Compound  Symmetry  Method  Remark  Result
NOBr  Cm  HSE06+D3  -  magnetic moment 0.00 μB per formula unit
CeCrN₂  Pnma  r²SCAN  -  total spin moment 0.00 μB per formula unit
Li₈Zr₅S₁₄  C2/m  r²SCAN  -  total magnetic moment per formula unit 0.00 μB
NaFe₂Mo₂O₈(OH)·H₂O  Cm  r²SCAN  the magnetic order is undecided  total spin moment 0.00 μB/formula unit
Ca2Mo3N7  P-421m  r²SCAN  the magnetic order is undecided  total magnetic moment 0.79 μB per formula unit
MnP₂O₇  P6₃/m  r2SCAN+U  the magnetic order is undecided  magnetic moment per formula unit 3.0 μB
BeO  Pnma  r2SCAN+rVV10  -  net magnetic moment 0.00 μB/formula unit
cubic perovskite EuPdH₃  -  r²SCAN  -  magnetic moment 6.96 μB/formula unit
Sc₂SiSe₅  Fddd  r2SCAN+rVV10  -  magnetic moment 0.00 μB per formula unit
Tl₃BiTe  P2₁/m  r²SCAN  -  magnetic moment 0.00 μB/formula unit
EuAu3Ga  I4mm  PBEsol+SOC  another spin order may be lower  net magnetic moment per formula unit 6.85 μB
TmMg3  Pm-3m  r²SCAN  4f moments left out  magnetic moment 0.00 μB/formula unit
Zr₅Ge₃  P6₃/mcm  LDA  -  net moment 0.00 μB per formula unit
Zr₄Ni₃As₈  P4̄m2  r²SCAN  -  total magnetic moment 0.00 μB per formula unit
Tl₂Bi₂CuO₅  P4  r2SCAN+rVV10  -  total magnetic moment per formula unit 0.00 μB
CaPtP₂  Cmcm  r2SCAN+rVV10  -  magnetic moment 0.00 μB/formula unit